Simulation summary

| Formula | Symmetry | System | Theory | Result |
|---|---|---|---|---|
| LiB2C2 | P-3m1, #164 | - | isotropic Eliashberg theory in r2SCAN | Tc (isotropic Migdal–Eliashberg) 45.3 K |
| Ta4V5Cr3 | P-6m2 | spin-orbit: if heavy | Eliashberg theory (on r2SCAN's linear response, with PBEsol's spin-orbit correction) | Tc (isotropic Migdal–Eliashberg) 0.0 K; anisotropic Eliashberg Tc with the r2SCAN functional (incl. SOC correction, if any) 0.0 K; electron-phonon interaction constant λ 0.23; α²F-weighted log-average phonon energy from r2SCAN, including any correction for SOC 22.7 meV; Sommerfeld coefficient γ (r2SCAN, SOC-corrected where applicable) 17.67 mJ/(mol K²); product λ⟨ω²⟩ of EPC constant and mean square phonon frequency in r2SCAN, with any SOC correction 170 meV² |
| Nb3VB8 | P6/mmm, #191 | spin-orbit: if heavy | isotropic Eliashberg theory in r2SCAN | Tc (isotropic Migdal–Eliashberg) 9.1 K |